First-principles data

[Meep, on r2SCAN with the gap of HSE06] zincblende cadmium(II) telluride (F-43m): photomask dense-line image contrast = 96.6 %, mask ΔBF between two pitches = 5.5 nm